DFT results

- CsLiF2 in C2/c, holes: HSE06 + spin-orbit coupling (remark: The holes are so heavy that they may hop rather than move in bands, which the calculation assumes) peak relaxation-time-normalized power factor at 600 K 15 ×10¹⁰ W/(m K² s)
- F₆Sr₂Zn in P2₁/c: r2SCAN meta-GGA single-crystal elastic constant C11 43.0 GPa, single-crystal elastic constant C12 37.9 GPa, single-crystal elastic constant C13 26.7 GPa, single-crystal elastic constant C22 96.8 GPa, single-crystal elastic constant C23 47.6 GPa, single-crystal elastic constant C33 81.1 GPa
- cubic Rb₂Se, holes in the valence band: HSE06 + spin-orbit coupling (remark: The holes are so heavy that they may hop rather than move in bands, which the calculation assumes) thermopower S with 1e+18 carriers/cm³ at 600 K 820 μV K⁻¹, thermopower S with 1e+19 carriers/cm³ at 600 K 622 μV K⁻¹, thermopower S with 1e+20 carriers/cm³ at 600 K 424 μV K⁻¹, thermopower S with 1e+21 carriers/cm³ at 600 K 228 μV K⁻¹
- NiPdUO6 in P42nm: r²SCAN+U energy above the convex hull 20 meV per atom, crystal density 7.83 g cm⁻³
- CaMnFeF6 in P42nm: r²SCAN+U square root of the c-axis mean-square displacement (MSD) of F at 298 K 0.107 Å, u_rms of F perpendicular to c at 298 K 0.139 Å
- GdNi2Ga in Pmma: r²SCAN+rVV10 crystal density 8.92 g cm⁻³, formation energy ΔEcp relative to the most competing phases 1 meV per atom, cohesive energy Ec 4.82 eV/atom, electronic density of states at the Fermi level N(EF) 0.49 per eV per atom
- K₂LaNO₁₁Th₅ in P2₁/m, (0 0 1)-oriented surface: r2SCAN meta-GGA surface semi-local DFT ionization potential (IP) 1.03 eV, surface semi-local DFT electron affinity (EA) -2.26 eV
- Ag7Zn3 in C2/m, -2% biaxial strain in the (001) plane: HSE06 hybrid DFT electronic DOS in a window of about ±0.2 eV centered on the Fermi energy 0.228 states/eV per atom, energy difference ΔE with respect to the unstrained lattice 4.748 meV per atom, mean biaxial stress (tension positive) -2.209 GPa
- C₂N₇O₆Rb in P-1: r2SCAN meta-GGA electron effective mass m* 17.00 m_e
- BiCa₂O₆V in Cmc2₁: GW (G0W0@r²SCAN) calculated band gap 5.19 eV
- HfO₈Zr₃ in P1, point defect Oᵢ, growth conditions giving the lowest defect formation energy: r²SCAN with HSE06 band edges formation energy with the Fermi level at midgap 1.47 eV
- Br₂Cl₄Rb₂Ti in I4/mmm, (1 0 0)-oriented surface, film thickness 14.3 Å: r²SCAN+D3(BJ)-ATM CBM depth below vacuum 4.93 eV